| Compound | Space group | System | Theory | Remark | Result | experiment |
|---|---|---|---|---|---|---|
| PbV2O6 | Pnma | - | r2SCAN | - | crystallographic density D_x 5.89 g/cm³; energy relative to the most stable decomposition products 10 meV per atom; cohesive energy 5.54 eV atom⁻¹ | density 5.88 g/cm³ |
| rhombohedral K3NaBaSb2 | R3m, rhombohedral | - | r2SCAN+rVV10 | - | atomic volume 37.7 Å3/atom | - |
| B2 PdCu | Pm-3m, cubic | - | PBEsol | doubtful | DOS within ~0.2 eV of E_F 0.650 states/eV per atom | - |
| orthorhombic SiC | Cmmm, orthorhombic | [010], [100] shear strain component = +2.25% | PBE+D3(BJ) | - | incompressibility 118 GPa | unstrained SiC (β (3C), F-43m): bulk modulus 225 GPa (298 K, from elastic constants) |
| MgIn2Se4 | R-3m | - | evGW0 | - | theoretical bandgap 1.87 eV | - |
| monoclinic BiSbS3 | Cm, monoclinic | - | r2SCAN+D3(BJ) | - | atomic volume 25.6 Å3/atom | - |
| monoclinic Si5GeN8 | Pm, monoclinic | (100) biaxial strain, ε_∥ = -2.4%, ε_⊥ = 0 | PBEsol | - | theoretical bandgap 4.30 eV | - |
| In6MoO12 | R-3 | - | r2SCAN | - | crystallographic density D_x 6.94 g/cm³; cohesive energy 4.72 eV atom⁻¹ | - |
| monoclinic ZrSnS2Se2 | P2/m, monoclinic | - | LDA (VWN) | doubtful | DOS within ~0.2 eV of E_F 0.185 states/eV per atom | - |
| ZrPtGe | F-43m | at 3 GPa | GW (G0W0@PBEsol) | - | theoretical min. direct gap 2.435 eV | - |
| TiNb6S8 | P2/m | - | r2SCAN | - | maximum local magnetic moment 1.07 μB; J_s 0.00 T; absolute spin polarisation at the Fermi level 0.0 %; energy by which FM order is favored over the best competing order -30 meV per magnetic atom | - |
| orthorhombic KCu2Cl3 | Cmcm, orthorhombic | - | r2SCAN | - | ΔE_f -1.12 eV atom⁻¹ | - |
| Ga2AlSb3 | I-4m2 | - | PBEsol | - | c33 80.77 GPa; c44 38.19 GPa; Poisson's ratio (Voigt–Reuss–Hill average) 0.257; Vickers hardness (empirical model) 4.587 GPa; longitudinal wave velocity of the polycrystalline aggregate 4.269 km s⁻¹; speed of sound (shear waves, polycrystal) 2.440 km s⁻¹ | - |
| cubic Cs2PbGeBr6 | Fm-3m, cubic | - | r2SCAN+rVV10 | - | electron effective mass 0.24 mₑ | - |
| rhombohedral K2NbSbO6 | R-3m, rhombohedral | - | r2SCAN | - | high-frequency relative permittivity 4.68; lowest zone-centre optical mode frequency 126 cm⁻¹; highest Γ-point phonon frequency including LO–TO splitting 875 cm⁻¹; average frequency of the IR-active modes 143 cm⁻¹ | - |
| orthorhombic LiAlBr4 | Cmcm, orthorhombic | - | rev-vdW-DF2 | - | atomic volume 27.6 Å3/atom | - |